Calculated properties

Formula & Symmetry & Theory & Remark & Result \\
\hline
ScAu4In & C2/m & r2SCAN meta-GGA & - & σ_abs/V for a small spherical nanoparticle in water at λ = 400–700 nm 15 μm²/μm³; σ_abs/V for a small spherical nanoparticle in water at λ = 700–1350 nm 4.8 μm²/μm³ \\
SiLaZrOxNy glass (Si:La:Zr = 55:26:19, O:N = 65:35) & - & r2SCAN+rVV10 & a learned potential made the glass; this method failed its lab check; its conductivities tend to be low & thermal conductivity (Allen-Feldman, 100 K) 0.357 W m-1 K-1; thermal conductivity (Allen-Feldman, 150 K) 0.491 W m-1 K-1; thermal conductivity (Allen-Feldman, 200 K) 0.588 W m-1 K-1; thermal conductivity (Allen-Feldman, 250 K) 0.658 W m-1 K-1; thermal conductivity (Allen-Feldman, 400 K) 0.782 W m-1 K-1; thermal conductivity (Allen-Feldman, 500 K) 0.825 W m-1 K-1 \\